First-principles data

FeNaRb2F6 (Fm-3m) was studied in r2SCAN, where its cell volume V (Z = 4) equals 600.8 Å³. Within r2SCAN, CdMgLi2As2 (P-4m2) is found to have a unit cell volume of 120.1 Å³ and a number of atoms in the cell of 6. Within PET-OMAD-S (machine-learned potential), InPS4 (I-4) is found to have a conventional cell volume (12 atoms) of 287.7 Å³. Al4P3As (Cm) was studied in PBE, where its unit-cell volume equals 343.8 Å³, its number of atoms in the cell equals 16 and its volume per atom equals 21.49 Å³. Within r2SCAN, LaTi2O5F (Pnma) is found to have a unit cell volume (36 atoms) of 445.0 Å³. MoMnPb2O6 (I4/m) was studied in PBEsol, where its volume of the unit cell (Z = 2) equals 246.4 Å³ and its volume per atom equals 12.32 Å³. GaInCu2O4 (P2/m) was studied in r2SCAN+D4, where its conventional cell volume equals 97.74 Å³ and its number of atoms in the cell equals 8. Pt3Se4 (Fd-3m) was studied in r2SCAN, where its volume of the conventional unit cell equals 1166 Å³, its number of atoms in the cell equals 56 and its volume per atom equals 20.82 Å³. Zn2SnSiAs4 (I-4) was studied in HSEsol, where its unit cell volume equals 365.8 Å³ and its number of formula units Z equals 2. oxovanadium(IV) hydroxide (Amm2) was studied in r2SCAN+rVV10, where its unit cell volume equals 99.12 Å³ and its number of atoms in the cell equals 12. Within r2SCAN, Be2HfF8 (I-4) is found to have a unit cell volume of 225.5 Å³ and a number of atoms in the cell of 22. Within rev-vdW-DF2, Zr3Pd4P4 (I-42m) is found to have a conventional cell volume (Z = 2) of 382.4 Å³. Within SCAN, CuAuIn (Imma) is found to have a cell volume V of 203.6 Å³ and a number of atoms in the cell of 12. Within r2SCAN, Ga3Co4W (P4/mmm) is found to have a cell volume (Z = 1) of 94.32 Å³ and a volume per atom of 11.79 Å³. HfSiC2 (Pmn2_1) was studied in PBEsol, where its unit-cell volume equals 89.77 Å³ and its number of formula units Z equals 2. InIBr2 (C2/m) was studied in optB86b-vdW, where its cell volume V equals 636.0 Å³ and its number of atoms in the cell equals 16.